r2SCAN meta-GGA gives TlCuMg4 [I422] a cell volume V (12 atoms) of 251.1 Å³. r2SCAN meta-GGA gives CoFeAs6 [C2/m] a unit cell volume (32 atoms) of 561.9 Å³. r2SCAN meta-GGA predicts that Ni3Sn-type Rh3Mo has a unit cell volume (Z = 2) of 112.0 Å³. r2SCAN meta-GGA predicts that Ti2ZrSi [I4_1/amd] has a unit cell volume (32 atoms) of 564.8 Å³ and a volume per atom of 17.65 Å³. LAK gives TiCoSb [P4/nmm] a cell volume V of 100.4 Å³, a number of formula units Z of 2 and a volume per atom of 16.73 Å³. CHGNet 0.3.0+D3(BJ) (machine-learned potential) predicts that V2HfSrO8 [C2/m] has a volume of the unit cell (Z = 2) of 368.7 Å³ and a volume per atom of 15.36 Å³. DFT-LDA predicts that SnSi2O6 [C2] has a unit cell volume (18 atoms) of 233.7 Å³. MACE-MPA-0 (machine-learned potential) gives V3B4 [Immm] a volume of the unit cell (Z = 2) of 120.6 Å³. vdW-DF2 gives Cu2La2Ba2S4TeSe [Amm2] a unit cell volume of 730.3 Å³, a number of formula units Z of 2 and a volume per atom of 30.43 Å³. DFT (PBEsol) predicts that CoSn [P213] has a cell volume (8 atoms) of 120.6 Å³. HSE06+D3 predicts that Zn2C8O8N12H20ICl3 [P1] has a volume of the unit cell of 581.0 Å³ and a number of formula units Z of 1. DFT (PBEsol) gives BeCd3Se4 [R3m] a conventional cell volume (hexagonal axes, 24 atoms) of 605.2 Å³.